Formula & Theory & Remark & Thermopower at 300 K [μV/K] \\
\hline
Ti50Zr50 amorphous alloy & DFT (r2SCAN) & a learned potential made the glass; not converged & 1.8 \\
Ni40Pd40P20 amorphous alloy & DFT (r2SCAN) & a learned potential made the glass; not converged & 1.4 \\